Calculated properties

With LDA, we obtain for HfNiCuIn [F-43m] a volume of the conventional unit cell (Z = 4) of 235.7 Å³.
Calculations on Pr3KC2Te3 [C222_1, orthorhombic] with r²SCAN+rVV10 yield a conventional cell volume (36 atoms) of 1062 Å³.
Calculations on AuCu3-type Pd3Y with PET-OMATPES (a learned potential that was trained on r²SCAN), at its own relaxed structure and not DFT's yield a unit-cell volume of 68.92 Å³, a number of formula units Z of 1 and a volume per atom of 17.23 Å³.
With PBEsol, we obtain for SnSr2O2SeS [Cm, monoclinic] a unit cell volume (Z = 2) of 284.4 Å³ and a volume per atom of 20.31 Å³.
With optB86b-vdW, we obtain for AlZn2Nb [P4/mmm, tetragonal] a unit-cell volume (4 atoms) of 60.56 Å³.
With PBE, we obtain for Sn4Co6YLa [P6/mmm, hexagonal] a cell volume (12 atoms) of 214.6 Å³.
With r2SCAN, we obtain for GaZnGeN3 [P2_1, monoclinic] a unit cell volume (Z = 4) of 272.4 Å³ and a volume per atom of 11.35 Å³.
With PBEsol, we obtain for CoFeIr2Zr2 [C2/m, monoclinic] a cell volume of 180.5 Å³ and a number of formula units Z of 2.
With BEEF-vdW, we obtain for AlNi4Sc2Si3 [P-4m2, tetragonal] a volume of the unit cell (10 atoms) of 142.7 Å³.
Calculations on C18H8B2N4S4 [P-1, triclinic] with r²SCAN+rVV10 yield a volume of the conventional unit cell (Z = 1) of 448.2 Å³ and a volume per atom of 12.45 Å³.
With RPBE, we obtain for B2 FeRh a conventional cell volume (2 atoms) of 28.17 Å³.
Calculations on GaInO3 [P6_3/mmc, hexagonal] with SevenNet-l3i5 (machine-learned potential) yield a unit-cell volume of 119.9 Å³ and a number of atoms in the cell of 10.
With PET-OMAD-S (machine-learned potential), we obtain for Li6TeO6 [R-3] a volume of the unit cell (hexagonal axes) of 385.5 Å³ and a number of atoms in the cell of 39.
With TM, we obtain for TiRuCN [Pmm2] a cell volume V (4 atoms) of 39.22 Å³ and a volume per atom of 9.805 Å³.
Calculations on Pb2HgHf6 [P-62m, hexagonal] with HISS yield a unit cell volume (9 atoms) of 201.9 Å³.
With r²SCAN+D3(BJ), we obtain for AlSF [Amm2] a unit cell volume (Z = 2) of 110.4 Å³.
With PBEsol, we obtain for B1 hafnium(IV) carbide a cell volume V of 98.39 Å³ and a number of formula units Z of 4.
Calculations on ZrTiSe2Te2 [P3m1] with r²SCAN+D3(BJ) yield a conventional cell volume of 158.2 Å³ and a number of formula units Z of 1.
With r²SCAN+SOC, we obtain for SnAlInLa [Pmmm, orthorhombic] a cell volume V of 102.4 Å³, a number of formula units Z of 1 and a volume per atom of 25.61 Å³.
With HSE06, we obtain for Na8CdIn6TiS16 [P2/m] a unit cell volume (Z = 1) of 666.2 Å³ and a volume per atom of 20.82 Å³.
With r2SCAN, we obtain for BiGa2Al(BO3)4 [C2] a cell volume V of 382.8 Å³ and a number of atoms in the cell of 40.
With r2SCAN, we obtain for colemanite (CaB3O4(OH)3·H2O) a unit cell volume of 556.2 Å³ and a number of atoms in the cell of 68.
With SCAN, we obtain for SnWBa4O8 [P4/mmm, tetragonal] a cell volume V of 222.0 Å³ and a number of atoms in the cell of 14.
Calculations on Ti2S3Se [Pm, monoclinic] with r²SCAN+rVV10 yield a volume of the unit cell of 120.1 Å³ and a number of atoms in the cell of 6.
Calculations on CoN [F-43m] with r2SCAN yield a unit cell volume (8 atoms) of 74.85 Å³.
With r²SCAN+rVV10, we obtain for GaCu2Te3 [Cc, monoclinic] a cell volume (Z = 4) of 624.5 Å³ and a volume per atom of 26.02 Å³.
With rVV10, we obtain for A-type Y2O3 [P-3m1] a conventional cell volume (5 atoms) of 69.42 Å³ and a volume per atom of 13.88 Å³.
With r2SCAN, we obtain for Tc7SiO24 [Pm-3m, cubic] a volume of the unit cell (32 atoms) of 405.1 Å³.
With r2SCAN, we obtain for SrCaO4 [P2/c, monoclinic] a unit cell volume (12 atoms) of 158.5 Å³.
Calculations on Zn3AuIr2 [P4/mmm, tetragonal] with r2SCAN yield a unit cell volume (Z = 1) of 84.96 Å³.
With r2SCAN, we obtain for CdMo3 [Pm-3n, cubic] a conventional cell volume of 130.0 Å³ and a number of atoms in the cell of 8.
Calculations on TcVCl6 [C2, monoclinic] with r²SCAN+rVV10 yield a conventional cell volume of 354.7 Å³ and a number of atoms in the cell of 16.